Calculated properties

CaRu₂BPb₂ (space group P4/mmm, tetragonal) | PET-OMAD-S (machine-learned potential) | cell volume 115.3 Å³ | number of atoms in the cell 6 | volume per atom 19.22 Å³